formula, space group, method, remark, result
trigonal Co1 Ir1 La1 O6, P312, GAM, other calculations of this phase find no net moment, total spin moment per formula unit 2.99 μB
tetragonal Si3 Ti1 V4, I4/mcm, DFT (r2SCAN), -, total spin moment 0.00 μB per formula unit
monoclinic Fe4 Mn1 Ni3 Pt2, Pm, DFT (PBE), another spin order may be lower, magnetic moment 17.04 μB/formula unit
tetragonal Au2 Cu1 Ti1, P4/mmm, r²SCAN+SOC, another spin order may be lower, magnetic moment 0.81 μB/formula unit